Computed values

At the BEEF-vdW level, tetragonal InAlN2 (I-42d) shows a volume of the conventional unit cell of 210.4 Å³ and a number of atoms in the cell of 16.

According to DFT-r2SCAN, triclinic KCdSbBr3Cl3 (P1) has a volume of the conventional unit cell (9 atoms) of 298.7 Å³ and a volume per atom of 33.19 Å³.

At the LDA+SOC level, KAgGeCl6 (F-43m) shows a volume of the conventional unit cell (36 atoms) of 783.3 Å³.

According to DFT-r2SCAN, HfTi2Ag (P4/mmm) has a volume of the conventional unit cell (4 atoms) of 74.32 Å³ and a volume per atom of 18.58 Å³.

According to SevenNet-l3i5+D3(BJ) (machine-learned potential), hexagonal Ba4Nb2O9 (P6_3/m) has a volume of the conventional unit cell (Z = 2) of 539.3 Å³.

According to DFT-PBEsol, triclinic SnSi6Ge5 (P1) has a volume of the conventional unit cell (12 atoms) of 235.6 Å³ and a volume per atom of 19.63 Å³.

At the SevenNet-l3i5+D3(BJ) (machine-learned potential) level, cubic Al3GaN4 (P-43m) shows a volume of the conventional unit cell of 85.36 Å³, a number of formula units Z of 1 and a volume per atom of 10.67 Å³.

At the DFT-r2SCAN level, monoclinic Cs3Rb2Ti8O18 (Pm) shows a volume of the conventional unit cell of 456.9 Å³ and a number of formula units Z of 1.

According to r2SCAN+U, tetragonal Ba2TiVO6 (I4/mmm) has a volume of the conventional unit cell of 252.4 Å³, a number of atoms in the cell of 20 and a volume per atom of 12.62 Å³.

At the DFT-PBEsol level, Na2NiO3 (C2/m) shows a volume of the conventional unit cell of 241.8 Å³, a number of atoms in the cell of 24 and a volume per atom of 10.08 Å³.

At the PET-MAD-S 1.6 (machine-learned potential) level, trigonal Al3PAsSb (P3m1) shows a volume of the conventional unit cell of 145.0 Å³, a number of formula units Z of 1 and a volume per atom of 24.17 Å³.

According to DFT-PBEsol, zinc-blende hafnium monocarbide has a volume of the conventional unit cell of 124.6 Å³, a number of formula units Z of 4 and a volume per atom of 15.57 Å³.

At the DFT-PBEsol level, monoclinic InB3As4 (Cm) shows a volume of the conventional unit cell of 350.9 Å³ and a number of formula units Z of 2.

According to DFT-PBEsol, monoclinic Na4TaNb3Se6Te2 (Cm) has a volume of the conventional unit cell (32 atoms) of 673.4 Å³.

According to HSEsol, hexagonal KAu3S2 (P6_3mc) has a volume of the conventional unit cell (12 atoms) of 334.1 Å³.

At the rev-vdW-DF2 level, monoclinic WSnS4 (C2/m) shows a volume of the conventional unit cell of 502.7 Å³, a number of atoms in the cell of 24 and a volume per atom of 20.95 Å³.